Fe3Ni12Cu [P4/mmm] by r²SCAN -> field gradient Vzz (Cu) 0.19 ×10²¹ V/m², field gradient's asymmetry (Cu) 0.00, quadrupole coupling size (Cu) 1.03 MHz, highest NQR line (Cu) 0.513 MHz
BaFe2Nb2(PO4)6 [P21/c] by r2SCAN+U -> field gradient Vzz (Nb) -1.46 ×10²¹ V/m², field gradient's asymmetry (Nb) 0.53, quadrupole coupling size (Nb) 11.3 MHz, highest NQR line (Nb) 1.84 MHz
BaPd2Ga2Al [Cmcm] by r²SCAN -> field gradient Vzz (Ba) -11.3 ×10²¹ V/m², field gradient's asymmetry (Ba) 0.53, quadrupole coupling size (Ba) 64.5 MHz, highest NQR line (Ba) 33.8 MHz, field gradient Vzz (Pd) -5.03 ×10²¹ V/m², field gradient's asymmetry (Pd) 0.09
TlGe3TaO9 [P-6c2] by r²SCAN -> field gradient Vzz (Tl) 6.92 ×10²¹ V/m², field gradient's asymmetry (Tl) 0.00, field gradient Vzz (Ge) 4.86 ×10²¹ V/m², field gradient's asymmetry (Ge) 0.35, quadrupole coupling size (Ge) 23.0 MHz, highest NQR line (Ge) 3.80 MHz